DFT results

According to HSE06+D3, SbPSe4 (space group P-1) has a volume of the conventional unit cell of 350.2 Å³, a number of formula units Z of 2 and a volume per atom of 29.19 Å³.
At the PBEsol level, K4WO5 (potassium tungsten oxide) (space group I4, tetragonal) shows a volume of the conventional unit cell (Z = 2) of 350.7 Å³.
According to r²SCAN+rVV10, Ba7Nb4MoO20 (barium niobium molybdenum oxide) (space group P3m1, trigonal) has a volume of the conventional unit cell of 489.6 Å³ and a number of atoms in the cell of 32.
At the r2SCAN level, Na2CuAsS4 (space group I-4, tetragonal) shows a volume of the conventional unit cell of 354.1 Å³ and a number of formula units Z of 2.
At the r2SCAN level, Eu2Au4ZnGaIn2 (space group C222, orthorhombic) shows a volume of the conventional unit cell (20 atoms) of 450.7 Å³.
At the SCAN level, Au3TaTe4 (gold tantalum telluride) (space group P-43m, cubic) shows a volume of the conventional unit cell of 235.7 Å³, a number of atoms in the cell of 8 and a volume per atom of 29.46 Å³.
At the HSE06 level, intermetallic MoWRu5Cu (space group Amm2, orthorhombic) shows a volume of the conventional unit cell of 217.3 Å³ and a number of formula units Z of 2.
According to r²SCAN+rVV10, BiRuO5 (space group P1) has a volume of the conventional unit cell (14 atoms) of 173.7 Å³ and a volume per atom of 12.41 Å³.
According to r²SCAN+rVV10, Mo3WTe8 (space group Imm2) has a volume of the conventional unit cell of 619.1 Å³, a number of atoms in the cell of 24 and a volume per atom of 25.79 Å³.
At the MACE-MPA-0 (machine-learned potential) level, Ga6Al2PAs7 (space group P3m1) shows a volume of the conventional unit cell of 372.6 Å³ and a number of atoms in the cell of 16.
According to PBEsol, intermetallic TiVHg (space group I4mm, tetragonal) has a volume of the conventional unit cell of 98.85 Å³ and a number of formula units Z of 2.
At the LDA level, LaMgAsO (space group P4/nmm, tetragonal) shows a volume of the conventional unit cell of 155.7 Å³ and a number of atoms in the cell of 8.
At the r2SCAN level, V5Se4 (vanadium selenide) (space group I4/m, tetragonal) shows a volume of the conventional unit cell of 286.7 Å³ and a number of atoms in the cell of 18.
According to SevenNet-l3i5 (machine-learned potential), intermetallic TiNiZn5 (space group P4/mmm, tetragonal) has a volume of the conventional unit cell of 107.2 Å³ and a number of atoms in the cell of 7.
At the r2SCAN level, InGeP (space group P3m1, trigonal) shows a volume of the conventional unit cell (Z = 2) of 149.0 Å³.
At the vdW-DF-cx level, MgCuO2 (magnesium copper oxide) (space group P4/mmm, tetragonal) shows a volume of the conventional unit cell (4 atoms) of 40.80 Å³ and a volume per atom of 10.20 Å³.